Calculated properties

Compound, Space group, Case, Method, Remark, Result
BaB4O6F2, P21/c, -, r2SCAN, -, hole effective mass along the a axis 3.6 mₑ; hole effective mass along [010] 11 mₑ; out-of-plane hole effective mass (⊥ ab) 33 mₑ
MnCr2VO8, Cmmm, -, r²SCAN+U, -, magnitude of CQ(Cr) 20.5 MHz; position of the highest-frequency peak in the chromium NQR spectrum 11.3 MHz; V-site Vzz -2.49 ×10²¹ V/m²; ηQ(V) 0.97; magnitude of CQ(V) 3.14 MHz; position of the highest-frequency peak in the vanadium NQR spectrum 0.604 MHz
chromium(110)/thorium dioxide (111) (fluorite type), -, -, r²SCAN+rVV10, -, separation between the metal and substrate slabs 1.52 Å
DyCuPb, P63mc, -, HSE06, -, "undoped thermopower at 300 K with ∇T along a -10 uV/K; undoped thermopower at 600 K with ∇T along a -19 uV/K; undoped thermopower at 900 K with ∇T along a -25 uV/K; c-axis Seebeck coefficient αc (undoped, T = 300 K) -12 uV/K; c-axis Seebeck coefficient αc (undoped, T = 600 K) -23 uV/K; c-axis Seebeck coefficient αc (undoped, T = 900 K) -31 uV/K"
strontium dithionate, R3, -, HSE06, -, calculated energy gap 6.9 eV
CaFe2O4-type strontium yttrium oxide, -, -, r2SCAN, -, average ε∞ 3.855; long-wavelength index of refraction (isotropic average) 1.963
Pt7Ag, Fm-3m, -, r2SCAN, -, ΔEf 0.0 eV/atom
CsMoTeO6, P312, -, HSE06, -, electronic DOS in a window of about ±0.2 eV centered on the Fermi energy 0.158 states/eV per atom
NiRh2(110), Immm, -, r2SCAN, -, electron work function 5.0 eV
Pu2HCl8, P-1, -, r²SCAN+rVV10, -, E_hull 24 meV atom⁻¹; cohesive energy 3.82 eV/atom; calculated density 4.67 g/cm³; formation energy with SOC -1.984 eV/atom
Rh2Pt, Pnma, -, r2SCAN, -, Bader partial charge averaged over Rh sites 0.13 e; Bader partial charge averaged over Pt sites -0.25 e
Mg4Cd3Se5Te2, R3m, -, PBEsol, -, electronic DOS in a window of about ±0.4 eV centered on the Fermi energy 0.112 states/eV per atom
KGd2H2Se2(10-12), P63/mmc, -, r2SCAN, -, electron work function 3.6 eV
In4AlP4Sb, R3m, -, PET-MAD-S 1.6 (machine-learned potential), -, lowest zone-center optical phonon frequency (negative if imaginary) 31.57 cm⁻¹; Tr(κL)/3 at 300 K 11.14 W m-1 K-1; 300 K lattice thermal conductivity (LTC) transverse to the c axis 14.14 W m-1 K-1; c-axis lattice thermal conductivity at 300 K 5.134 W m-1 K-1; average κL at 300 K (isotopically pure) 11.18 W m-1 K-1
Tl3NpCl6, P21/c, -, r²SCAN+rVV10, -, effective density of states in the valence band at 300 K 6.8e+20 per cm³; separation of the two highest valence bands in the VBM spin channel 0.00 eV; energy distance to the opposite-spin VBM 2.14 eV
Ca2Zn2GeSi, P-6m2, -, r2SCAN, -, volume 21 Å^3/atom
Hf3GeO8, P-43m, -, r2SCAN, -, electron density-of-states effective mass 2.6 mₑ; NC (300 K) 1e+20 per cm³; gap to the next-higher conduction band 0.00 eV; hole effective mass 5.0 mₑ; density-of-states mass md* for holes 21 mₑ; effective density of states in the valence band at 300 K 2.5e+21 per cm³
ThCr2Si2-type LaPd2As2(103), -, "Pd-terminated, with As beneath", r2SCAN, -, mean tensile surface stress (τ11 + τ22)/2 1.0 N/m
CoFe3In3SnO12, P63mc, -, r²SCAN+U, -, net spin moment 0.0 μB per atom
holmium orthovanadate, I41/amd, valence-band holes, r²SCAN + spin-orbit coupling, -, Seebeck coefficient at 600 K and a carrier concentration of 1e+18 cm⁻³ 824 uV/K; Seebeck coefficient at 600 K and a carrier concentration of 1e+19 cm⁻³ 626 uV/K; Seebeck coefficient at 600 K and a carrier concentration of 1e+20 cm⁻³ 428 uV/K; Seebeck coefficient at 600 K and a carrier concentration of 1e+21 cm⁻³ 239 uV/K
GaScIn2N4, Cmmm, -, HSE06, -, volume 11 Å^3/atom
Ni9O10, P-1, -, r2SCAN, -, incompressibility 196 GPa
Ca(H2SO4)2(HSO4)2(001), P-1, "HO-terminated, with O beneath", r²SCAN+rVV10, -, surface energy σ 0.1 J/m²
strontium scandate, Cmcm, at 600 K, r2SCAN, -, grain-interior phonon thermal conductivity parallel to a at 100 nm grain size 4.9 W m-1 K-1; b-axis κph within one 100 nm crystallite 2.7 W m-1 K-1; grain-interior phonon thermal conductivity parallel to c at 100 nm grain size 3.0 W m-1 K-1
Ta4SnB3, P63/mmc, -, r2SCAN, -, bare Drude plasma energy 3.85 eV; minimum unscreened ħω_p over polarizations 3.10 eV; lowest-energy plasmon 20.66 eV; opaque-surface solar absorptance α_sol 46 %; light transmittance τv of a 10 nm layer 22 %; spectral width of the hyperbolic regime 0.00 eV
Rb2CuAuC4, Pmmm, -, r2SCAN, doubtful, hole effective mass mh* harmonically averaged over directions 1.020 mₑ
Na2MnS3, C2/m, -, r²SCAN + spin-orbit coupling, -, MCA energy 0.012 meV per magnetic atom
BeCdGe2P4, I-4, -, TM, -, volume 20 Å^3/atom
B3AlNSb3, R3m, -, PET-OMAD-S (machine-learned potential), without LO-TO splitting, highest optical phonon frequency at Γ 797 cm⁻¹
CsLaSnBr6, P312, -, r²SCAN+rVV10, -, magnitude of CQ(La) 3.62 MHz; position of the highest-frequency peak in the lanthanum NQR spectrum 0.775 MHz; Sn-site Vzz -0.65 ×10²¹ V/m²; ηQ(Sn) 0.00; Br-site Vzz 9.22 ×10²¹ V/m²; ηQ(Br) 0.81
W7Se10S12(001), P1, -, r²SCAN+rVV10, -, surface energy σ 0.1 J/m²
RbGeVSe3, P21/m, -, r²SCAN+rVV10 shifted to the HSE06 gap, -, calculated absorption onset relative to the band gap 0.16 eV; energy at which direct absorption first reaches 10 per micrometre 1.43 eV; direct contribution to the absorption coefficient at 589 nm 23 per μm; ideal solar cell efficiency for a 0.5 μm thick absorber with direct absorption only 0.2 %